{"compound": "Y2ZrO5", "space_group": "Pnma", "method": "r2SCAN meta-GGA", "unit cell volume [Å³]": 456.0, "number of atoms in the cell": 32, "volume per atom [Å³]": 14.25}
{"compound": "Ga2CO", "space_group": "P-4m2", "method": "r2SCAN meta-GGA", "volume of the conventional unit cell [Å³]": 48.36, "number of atoms in the cell": 4}
{"compound": "Ag2HgCl3I", "space_group": "P1", "method": "DFT-LDA", "cell volume (7 atoms) [Å³]": 193.1}
{"compound": "SnSi5", "space_group": "Cm", "method": "DFT-LDA", "unit-cell volume (Z = 2) [Å³]": 263.4}
{"compound": "Ga4PAsSb2", "space_group": "Amm2", "method": "r2SCAN meta-GGA", "volume of the conventional unit cell (16 atoms) [Å³]": 400.0, "volume per atom [Å³]": 25.00}
{"compound": "TiNbO4", "space_group": "I41md", "method": "PET-OMat-S (machine-learned potential)", "volume of the unit cell (Z = 4) [Å³]": 277.3}
{"compound": "Ta2Au3", "space_group": "Fmmm", "method": "r2SCAN meta-GGA", "unit cell volume [Å³]": 347.5, "number of atoms in the cell": 20}
{"compound": "LiLa2NbO6", "space_group": "P21/c", "method": "PET-MAD-S 1.6+D3(BJ) (machine-learned potential)", "unit-cell volume (Z = 2) [Å³]": 251.4}